Simulation summary

tetragonal Ru₂MgB₂ (#127)
functional: PBEsol+DMFT
γel: 6.910 mJ/(mol K²)

tetragonal GaZn₂RuSr (#123)
functional: DFT-r2SCAN
energy above the convex hull: 10 meV per atom
E_coh: 3.07 eV atom⁻¹
total DOS at the Fermi energy: 0.32 per eV per atom
unrenormalized Sommerfeld coefficient γ0: 3.75 mJ/(mol K²)
density: 5.88 g/cm³

SrZn2MoN4 (Pmn21)
functional: PET-MAD, harmonic, on a structure that the potential relaxed and DFT didn't
upper edge divided by lower edge of the lowest-frequency gap in the phonon spectrum computed with a machine-learning force field (1 without a gap): 1.21
zero-point vibrational energy (ZPVE) from a machine-learning interatomic potential: 64.8 meV per atom
MLIP vibrational entropy S_vib at 298 K: 172.8 J/(mol K)

tetragonal Ni₂Rh₅ (#139), at p = 2 GPa
functional: PBEsol+DMFT
γel: 38.066 mJ/(mol K²)

trigonal Mg₂SrN₂ (#164)
functional: DFT-r2SCAN
constant-volume heat capacity (Cv, 50 K): 12.5 J/(mol K)
constant-volume heat capacity (Cv, 100 K): 38.5 J/(mol K)
constant-volume heat capacity (Cv, 200 K): 80.5 J/(mol K)
constant-volume heat capacity (Cv, 298 K): 100.5 J/(mol K)
constant-volume heat capacity (Cv, 600 K): 118.0 J/(mol K)
constant-volume heat capacity (Cv, 1000 K): 122.0 J/(mol K)

Y2CrAlC (P4/mmm)
functional: DFT-r2SCAN
energy above the convex hull: 61 meV per atom
E_coh: 4.95 eV atom⁻¹
total DOS at the Fermi energy: 0.34 per eV per atom
unrenormalized Sommerfeld coefficient γ0: 4.00 mJ/(mol K²)
density: 4.58 g/cm³

Ni3S4 (Fd-3m)
functional: DFT-r2SCAN
constant-volume heat capacity (Cv, 50 K): 19.6 J/(mol K)
constant-volume heat capacity (Cv, 100 K): 70.0 J/(mol K)
constant-volume heat capacity (Cv, 200 K): 130.9 J/(mol K)
constant-volume heat capacity (Cv, 298 K): 152.6 J/(mol K)
constant-volume heat capacity (Cv, 600 K): 168.7 J/(mol K)
constant-volume heat capacity (Cv, 1000 K): 172.2 J/(mol K)
measured: heat capacity 164.8 J/(mol K) (298 K)

MgHfAgB3 (P-3m1), element: Ag
functional: r2SCAN, harmonic, at constant volume
lattice specific heat at 298 K in the harmonic approximation (r2SCAN): 106.8 J/(mol K)